First-principles data

Formula	Symmetry	System	Functional	Lowest ω_opt(Γ) (< 0 if imaginary) [cm⁻¹]	Direction-averaged optical dielectric constant	Mean long-wavelength refractive index
N₂STi₂	Cmc2₁, no. 36	-1% [001] uniaxial strain	GGA-PBEsol	66.17	8.081	2.843